Computed values

* CuCd2GaTe4 in #121: HSE06 + spin-orbit coupling undoped conductivity σ divided by scattering time τ at 600 K 6.3e-05 ×10¹⁸ per Ω m s, undoped conductivity σ divided by scattering time τ at 900 K 0.0042 ×10¹⁸ per Ω m s
* r-boron nitride: r2SCAN and r2SCAN+rVV10 maximum Pockels coefficient r_max 4.11 pm/V, (n³r)_max 39.2 pm/V, highest n³r normalized by the relative permittivity in the field direction 6.30 pm/V
* In6Sn8S19 in #1: DFT-HSE06 calculated smallest direct band-gap energy Eg,dir 1.00 eV, calculated band gap including spin-orbit coupling 0.95 eV, calculated minimum direct band gap with spin-orbit coupling 1.00 eV
* Cm(OH)2Br in #11: DFT-r2SCAN average Bader volume of Cm 17.3 Å³, average Bader volume of O 13.3 Å³, average Bader volume of H 2.4 Å³, average Bader volume of Br 31.3 Å³
* TlHg5Cl11 in #12: DFT-HSE06 calculated smallest direct band-gap energy Eg,dir 4.27 eV, calculated band gap including spin-orbit coupling 3.72 eV, calculated minimum direct band gap with spin-orbit coupling 4.27 eV
* Zr4Ti3 in #176: DFT-r2SCAN R at λ = 450 nm 59 %, R at λ = 550 nm 61 %, R at λ = 633 nm 60 %, R at λ = 650 nm 60 %
* Np6PuO12 in #148: DFT-r2SCAN atomic volume 15.3 Å^3/atom
* a-Hf0.39La0.26Al0.24Ta0.11O1.81: r2SCAN+rVV10 (remark: a learned potential made the glass) specific heat capacity in the harmonic approximation at 100 K 0.140 kJ/(kg K), specific heat capacity in the harmonic approximation at 150 K 0.206 kJ/(kg K), specific heat capacity in the harmonic approximation at 200 K 0.259 kJ/(kg K), specific heat capacity in the harmonic approximation at 250 K 0.298 kJ/(kg K), specific heat capacity in the harmonic approximation at 300 K 0.327 kJ/(kg K), specific heat capacity in the harmonic approximation at 400 K 0.365 kJ/(kg K)
* silver hexafluoroantimonate in #148: DFT-r2SCAN F_vib(50 K) 48 meV atom⁻¹, F_vib(100 K) 43 meV atom⁻¹, F_vib(200 K) 24 meV atom⁻¹, F_vib(298 K) -5 meV atom⁻¹, F_vib(600 K) -130 meV atom⁻¹, F_vib(1000 K) -354 meV atom⁻¹
* cesium cobalt trichloride in #194: DFT-r2SCAN total magnetic moment per atom 0.60 μB/atom
* Cs2CrBr2Cl2 in #64: r2SCAN+U+rVV10 EFG Vzz (Cs) 1.14 ×10²¹ V/m², (Vxx − Vyy)/Vzz at the Cs site 0.02, magnitude of the Cs quadrupole coupling constant 0.094 MHz, highest NQR transition frequency for Cs 0.020 MHz, EFG Vzz (Cr) -4.13 ×10²¹ V/m², (Vxx − Vyy)/Vzz at the Cr site 0.05
* BaZrO3 (110)/Ba4Ta2O9 (10-10): r2SCAN+rVV10 W_sep 0.711 J/m^2, shortest nearest-neighbor distance across the interface 2.54 Å, interface dipole barrier 0.574 eV
* Y2ZnS4 in Fd-3m, at 300 K: DFT-r2SCAN cubic anharmonic force as a percentage of the harmonic force at classical thermal displacements 20, percent 4-phonon contribution to τ⁻¹ of heat-carrying phonons 8, 100 × κC/(κP + κC) 3
* Au (100) on a Ba2NF (10-14) substrate: r2SCAN+rVV10 with HSE06 band edges (remark: this method failed a lab check: a barrier's change between two metals on one substrate) n-SBH 1.09 eV, p-SBH 0.753 eV
* silicon carbide in #156, ε_biax = +1% in the (11-20) plane: MGGAC harmonic mean of the directional hole effective masses 0.622 m0 [experiment: unstrained SiC (phase not stated): hole mass 1 m_e]
* NiMnFeS3 in #11: DFT-HSE06 calculated bandgap energy 0.00 eV
* C11H20N2O2 in #7: r2SCAN+rVV10 occupation n_2p per C atom 2.9, carbon 2p band centre (filled states only, valence band top at zero) -3.92 eV, occupation n_1s per H atom 0.7, hydrogen 1s band centre (filled states only, valence band top at zero) -4.27 eV, occupation n_2p per O atom 4.7, oxygen 2p band centre (filled states only, valence band top at zero) -2.73 eV
* Ba6AgZn5 in #65: DFT-r2SCAN modulus of rigidity 14.6 GPa, elastic modulus (E) 36.2 GPa, Poisson's ratio 0.24, density ρ 5.13 g/cm³, bulk modulus under hydrostatic loading 23.3 GPa, universal anisotropy 0.11
* SnB4S7 in #31, for T = 600 K: DFT-r2SCAN median group speed of heat-carrying modes in the direction of best heat conduction 2.2 km s⁻¹, median lifetime of heat-carrying phonons along the direction of highest thermal conductivity 4.3 ps
* aluminum oxyfluoride in #62, for T = 600 K: DFT-r2SCAN cubic anharmonic force as a percentage of the harmonic force at classical thermal displacements 19, percent 4-phonon contribution to τ⁻¹ of heat-carrying phonons 18, 100 × κC/(κP + κC) 35
* B2 TiCo(110) surface: DFT-r2SCAN (remark: on (110), N next to Ti, H to Co and Ti) r2SCAN NH3* dissociation barrier 0.68 eV, ETS(NH3 dissociation, r²SCAN) -0.294 eV, r2SCAN final-state (FS) energy of NH3 split into neighbouring adsorbates -2.31 eV
* Si incorporated on Al or Ga sites at the Al0.25Ga0.75N/GaN(0001) heterojunction interface, 2.85×10¹⁴ atoms/cm²: DFT-r2SCAN bulk-to-interface segregation energy ΔE_seg (GaN bulk reference) 0.04 eV, bulk-to-interface segregation energy ΔE_seg (Al0.25Ga0.75N bulk reference) 0.00 eV, energy change on moving the impurity from the interior of GaN to the interior of Al0.25Ga0.75N 0.04 eV
* Mo3(PO4)4 in #14: DFT-HSE06 largest unsigned sphere-projected magnetic moment among molybdenum sites 1.11 μB
* B1 barium oxide, H_i defect: r2SCAN with HSE06 band edges (+1/-1) transition level above the valence band 2.75 eV, (+1/-1) transition level below the conduction band 0.57 eV
* body-centered cubic barium: r2SCAN+rVV10 sound velocity, longitudinal 2.17 km s⁻¹, transverse sound velocity 1.31 km s⁻¹, Debye characteristic temperature 106 K [experiment: longitudinal speed of sound 2080 m/s, or 2.08 km/s (295 K), transverse speed of sound 1160 m/s (295 K), Debye temperature 110 K (approximate value)]
* BeAlSiO4(OH) in P21/c, (001) surface, ending in H over O: DFT-r2SCAN change in distance of the outermost H atoms from the slab midplane on relaxation 0.20 Å
* AgInTe2 in I-42d, neutral Ag vacancy: r2SCAN+rVV10 change in net spin moment caused by a single vacancy 0.00 μB
* CdCON2H4Cl2 in P-1: r2SCAN+rVV10 energy above the convex hull 11 meV atom⁻¹, E_coh per atom 3.86 eV per atom, density ρ 2.88 g/cm³
* Mg2Ag3In in #164: DFT-r2SCAN C11 139 GPa, C12 52.8 GPa, C13 39.1 GPa, C33 151 GPa, C44 25.8 GPa, C14 -22.5 GPa
* YScAg2Sn2 in #156: DFT-r2SCAN Y 4d contribution to N(EF) in states per eV per Y atom 0.26, Sc 3d contribution to N(EF) in states per eV per Sc atom 0.35, Ag 4d contribution to N(EF) in states per eV per Ag atom 0.026, Sn 5s contribution to N(EF) in states per eV per Sn atom 0.003, Sn 5p contribution to N(EF) in states per eV per Sn atom 0.072
* ordered Ba0.75Sr0.25O in #221: DFT-r2SCAN occupation n_5p per Ba atom 5.9, barium 5p band centre (filled states only, valence band top at zero) -10.91 eV, occupation n_2p per O atom 5.4, oxygen 2p band centre (filled states only, valence band top at zero) -1.08 eV
* Pd13In3 in #38: DFT-r2SCAN Drude plasma frequency 4.35 eV, rms Fermi velocity ⟨v_F²⟩^(1/2) 4.66 ×10⁵ m/s, bulk resistivity × electron mean free path 13.2 ×10⁻¹⁶ Ω m², minimum plasma frequency 4.19 eV, largest principal plasma frequency 4.48 eV, resistivity × MFP along the best axis 12.6 ×10⁻¹⁶ Ω m²